ZrS2 (zirconium(IV) sulfide) (Fd-3m, no. 227)
functional: PET-OMAD-S (machine-learned potential)
mean linear thermal expansion coefficient at 300 K: 7.786 10⁻⁶/K
mean Grüneisen parameter at 300 K: 0.582
heat capacity at constant pressure at 300 K: 68.19 J/(mol K)
entropy at 298.15 K: 86.85 J/(mol K)
expt.: ZrS2 (P-3m1): linear thermal expansion coefficient 11.7 10⁻⁶/K (300 to 1273 K), heat capacity 68.8 J/(mol K) (298 K), standard entropy 18.7 cal/(mol K) (298 K)

A15 Nb3Ir
functional: DFT-r2SCAN
mean linear thermal expansion coefficient at 300 K: 5.330 10⁻⁶/K
mean Grüneisen parameter at 300 K: 1.612
heat capacity at constant pressure at 300 K: 96.72 J/(mol K)
entropy at 298.15 K: 131.88 J/(mol K)

Mg4AgPt3Sb4 (P-43m, no. 215)
functional: DFT-r2SCAN
mean linear thermal expansion coefficient at 300 K: 12.52 10⁻⁶/K
mean Grüneisen parameter at 300 K: 1.822
heat capacity at constant pressure at 300 K: 293.0 J/(mol K)
entropy at 298.15 K: 438.7 J/(mol K)

KCl (muriate of potash)
functional: DFT-PBEsol
mean linear thermal expansion coefficient at 300 K: 38.27 10⁻⁶/K
mean Grüneisen parameter at 300 K: 1.608
heat capacity at constant pressure at 300 K: 51.24 J/(mol K)
entropy at 298.15 K: 83.02 J/(mol K)
expt.: linear thermal expansion coefficient 38 10⁻⁶/K (rock-salt), Grüneisen parameter 1.49 (NaCl structure, 298 K, thermal expansion data), heat capacity 51.4 J/(mol K) (300 K), standard entropy 82.59 J/(mol K) (sylvite, 298 K)

CuHf3N4 (Pm-3m, no. 221)
functional: DFT-r2SCAN
mean linear thermal expansion coefficient at 300 K: 7.558 10⁻⁶/K
mean Grüneisen parameter at 300 K: 2.069
heat capacity at constant pressure at 300 K: 164.00 J/(mol K)
entropy at 298.15 K: 187.52 J/(mol K)

CaF2-type platinum dialuminide (PtAl2)
functional: DFT-r2SCAN
mean linear thermal expansion coefficient at 300 K: 7.957 10⁻⁶/K
mean Grüneisen parameter at 300 K: 1.543
heat capacity at constant pressure at 300 K: 69.51 J/(mol K)
entropy at 298.15 K: 87.06 J/(mol K)

MgCd2C3N6 (C2/m, no. 12)
functional: DFT-r2SCAN
mean linear thermal expansion coefficient at 300 K: 10.06 10⁻⁶/K
mean Grüneisen parameter at 300 K: 1.242
heat capacity at constant pressure at 300 K: 205.3 J/(mol K)
entropy at 298.15 K: 222.1 J/(mol K)

ordered Al0.5In0.5N (P-4m2, no. 115)
functional: DFT-PBEsol
mean linear thermal expansion coefficient at 300 K: 3.602 10⁻⁶/K
mean Grüneisen parameter at 300 K: 0.786
heat capacity at constant pressure at 300 K: 35.30 J/(mol K)
entropy at 298.15 K: 32.86 J/(mol K)

WGe3O8 (Immm, no. 71)
functional: PET-OMAD-S (machine-learned potential)
mean linear thermal expansion coefficient at 300 K: 8.307 10⁻⁶/K
mean Grüneisen parameter at 300 K: 1.563
heat capacity at constant pressure at 300 K: 228.5 J/(mol K)
entropy at 298.15 K: 202.1 J/(mol K)

tetragonal silicon(IV) sulfide (SiS2) (I-42d, no. 122)
functional: DFT-r2SCAN
mean linear thermal expansion coefficient at 300 K: 9.049 10⁻⁶/K
mean Grüneisen parameter at 300 K: 0.514
heat capacity at constant pressure at 300 K: 61.05 J/(mol K)
entropy at 298.15 K: 68.43 J/(mol K)
expt.: SiS2 (Ibam): heat capacity 77.5 J/(mol K) (298 K), standard entropy 80.3 J/(mol K) (298 K)

YOs2Si2 (I4/mmm, no. 139)
functional: DFT-PBEsol
mean linear thermal expansion coefficient at 300 K: 6.106 10⁻⁶/K
mean Grüneisen parameter at 300 K: 1.491
heat capacity at constant pressure at 300 K: 112.90 J/(mol K)
entropy at 298.15 K: 141.60 J/(mol K)

Sc4RuIr3 (Im-3m, no. 229)
functional: DFT-PBEsol
mean linear thermal expansion coefficient at 300 K: 7.811 10⁻⁶/K
mean Grüneisen parameter at 300 K: 1.744
heat capacity at constant pressure at 300 K: 188.96 J/(mol K)
entropy at 298.15 K: 247.68 J/(mol K)

rock-salt silver(I) bromide (AgBr) (Fm-3m, no. 225)
functional: DFT-r2SCAN
mean linear thermal expansion coefficient at 300 K: 29.89 10⁻⁶/K
mean Grüneisen parameter at 300 K: 2.432
heat capacity at constant pressure at 300 K: 52.48 J/(mol K)
entropy at 298.15 K: 105.34 J/(mol K)
expt.: linear thermal expansion coefficient 35 10⁻⁶/K (cubic, 350 K), Grüneisen parameter 2.28 (expansion), heat capacity 52.4 J/(mol K) (298 K), standard entropy 107.1 J/(mol K) (298.15 K)

CsCl-type ruthenium monosilicide (RuSi)
functional: DFT-PBEsol
mean linear thermal expansion coefficient at 300 K: 7.873 10⁻⁶/K
mean Grüneisen parameter at 300 K: 2.199
heat capacity at constant pressure at 300 K: 44.74 J/(mol K)
entropy at 298.15 K: 46.58 J/(mol K)

Ru4Al3Ge (Im-3m, no. 229)
functional: PET-OMAD-S (machine-learned potential)
mean linear thermal expansion coefficient at 300 K: 9.192 10⁻⁶/K
mean Grüneisen parameter at 300 K: 2.047
heat capacity at constant pressure at 300 K: 182.72 J/(mol K)
entropy at 298.15 K: 211.36 J/(mol K)

delafossite AgAlO2 (R-3m)
functional: PET-OMAD-S (machine-learned potential)
mean linear thermal expansion coefficient at 300 K: 7.057 10⁻⁶/K
mean Grüneisen parameter at 300 K: 1.224
heat capacity at constant pressure at 300 K: 74.68 J/(mol K)
entropy at 298.15 K: 73.64 J/(mol K)

hcp metallic lithium (Li) (P63/mmc, no. 194)
functional: DFT-PBEsol
mean linear thermal expansion coefficient at 300 K: 37.16 10⁻⁶/K
mean Grüneisen parameter at 300 K: 0.820
heat capacity at constant pressure at 300 K: 23.48 J/(mol K)
entropy at 298.15 K: 26.56 J/(mol K)
expt.: Li (Im-3m): linear thermal expansion coefficient 47 10⁻⁶/K (polycrystal, 273 to 373 K), Grüneisen parameter 0.9 (298 K), standard entropy 29.12 J/(mol K) (298.15 K); Li (bcc, Im-3m): heat capacity 24.86 J/(mol K) (293 K)

Cu3Sn (Pm-3m, no. 221)
functional: PET-OMAD-S (machine-learned potential)
mean linear thermal expansion coefficient at 300 K: 23.98 10⁻⁶/K
mean Grüneisen parameter at 300 K: 2.808
heat capacity at constant pressure at 300 K: 102.20 J/(mol K)
entropy at 298.15 K: 158.32 J/(mol K)
expt.: Cu3Sn (phase not stated): linear thermal expansion coefficient 18.4 10⁻⁶/K (298 to 373 K), heat capacity 101 J/(mol K) (298 K)

MnSi (Pm-3m)
functional: DFT-r2SCAN
mean linear thermal expansion coefficient at 300 K: 10.22 10⁻⁶/K
mean Grüneisen parameter at 300 K: 2.271
heat capacity at constant pressure at 300 K: 45.22 J/(mol K)
entropy at 298.15 K: 44.92 J/(mol K)
expt.: MnSi (B20, P213): standard entropy 47.1 J/(mol K) (298.15 K); MnSi (P213): heat capacity 45.93 J/(mol K) (298.15 K)

AgAlTe2 (silver aluminium telluride) (I-42d, no. 122)
functional: PET-OMAD-S (machine-learned potential)
mean linear thermal expansion coefficient at 300 K: 5.927 10⁻⁶/K
mean Grüneisen parameter at 300 K: 0.646
heat capacity at constant pressure at 300 K: 94.76 J/(mol K)
entropy at 298.15 K: 167.28 J/(mol K)

Li4Ba3SrP4 (C2/m, no. 12)
functional: PET-OMAD-S (machine-learned potential)
mean linear thermal expansion coefficient at 300 K: 17.50 10⁻⁶/K
mean Grüneisen parameter at 300 K: 1.307
heat capacity at constant pressure at 300 K: 279.0 J/(mol K)
entropy at 298.15 K: 393.1 J/(mol K)

TiSiO4 (Cmmm)
functional: DFT-PBEsol
mean linear thermal expansion coefficient at 300 K: 5.639 10⁻⁶/K
mean Grüneisen parameter at 300 K: 1.401
heat capacity at constant pressure at 300 K: 101.16 J/(mol K)
entropy at 298.15 K: 75.72 J/(mol K)